DFT results

Crystal & Symmetry & expt. & Theory & Result \\
\hline
Rb3GdAs2S8 & C2/c & - & r2SCAN+rVV10 & energy above the convex hull 0.0 meV per atom; cohesion energy 3.77 eV atom⁻¹; volumetric mass density 3.41 g/cm³ \\
LiSr3RuO6 & R-3c & - & DFT-r2SCAN & energy above the convex hull 0.0 meV per atom; cohesion energy 5.22 eV atom⁻¹; volumetric mass density 5.21 g/cm³ \\
Ba$_{3}$AsP & Cmmm, no. 65 & - & r2SCAN+rVV10 & energy above the convex hull 113 meV per atom; cohesion energy 3.85 eV atom⁻¹; volumetric mass density 4.49 g/cm³ \\
AgAu$_{2}$O$_{4}$ & I4$_{1}$/a, no. 88 & - & DFT-r2SCAN & energy above the convex hull 0.0 meV per atom; cohesion energy 3.20 eV atom⁻¹; volumetric mass density 10.35 g/cm³; formation enthalpy with spin-orbit coupling -0.221 eV atom⁻¹ \\
NbOIBrCl & C2, no. 5 & - & r2SCAN+rVV10 & energy above the convex hull 3 meV per atom; cohesion energy 4.36 eV atom⁻¹; volumetric mass density 4.28 g/cm³; formation enthalpy with spin-orbit coupling -1.581 eV atom⁻¹ \\
RbHg$_{3}$F$_{7}$ & C2/m, no. 12 & - & DFT-r2SCAN & energy above the convex hull 33 meV per atom; cohesion energy 2.59 eV atom⁻¹; volumetric mass density 7.56 g/cm³; formation enthalpy with spin-orbit coupling -1.819 eV atom⁻¹ \\
Li$_{2}$NpO$_{3}$ & Cmmm, no. 65 & - & r2SCAN+U & energy above the convex hull 27 meV per atom; volumetric mass density 6.56 g/cm³ \\
LiTl$_{2}$CuCl$_{4}$ & Fddd, no. 70 & - & r2SCAN+rVV10 & energy above the convex hull 50 meV per atom; cohesion energy 3.22 eV atom⁻¹; volumetric mass density 5.28 g/cm³; formation enthalpy with spin-orbit coupling -1.206 eV atom⁻¹ \\
ZnF$_{6}$ & P$\bar{1}$, no. 2 & - & r2SCAN+rVV10 & energy above the convex hull 125 meV per atom; cohesion energy 2.05 eV atom⁻¹; volumetric mass density 3.40 g/cm³ \\
Ba$_{2}$YNbO$_{6}$ & I4/m, no. 87 & Ba2YNbO6 (Fm-3m): density = 6.11 g/cm³ & DFT-r2SCAN & energy above the convex hull 0.0 meV per atom; cohesion energy 6.56 eV atom⁻¹; volumetric mass density 6.08 g/cm³ \\
GdC$_{6}$N$_{9}$ & Cmcm, no. 63 & - & DFT-r2SCAN & energy above the convex hull 288 meV per atom; cohesion energy 5.83 eV atom⁻¹; volumetric mass density 2.59 g/cm³ \\
CeVBr6 & C2/m & - & r2SCAN+U+rVV10 & energy above the convex hull 99 meV per atom; volumetric mass density 4.54 g/cm³ \\
CrVO3 & R3c & - & r2SCAN+U & energy above the convex hull 8 meV per atom; volumetric mass density 5.05 g/cm³ \\
KVSe$_{2}$ & R$\bar{3}$m, no. 166 & - & DFT-r2SCAN & energy above the convex hull 32 meV per atom; cohesion energy 3.81 eV atom⁻¹; volumetric mass density 4.30 g/cm³ \\
Cs$_{2}$PbCrCl$_{6}$ & I4/m, no. 87 & - & r2SCAN+U+rVV10 & energy above the convex hull 20 meV per atom; volumetric mass density 4.07 g/cm³; formation enthalpy with spin-orbit coupling -1.739 eV atom⁻¹ \\
Sr(OH)Br & C2/m, no. 12 & - & DFT-r2SCAN & energy above the convex hull 0.0 meV per atom; cohesion energy 4.28 eV atom⁻¹; volumetric mass density 3.69 g/cm³ \\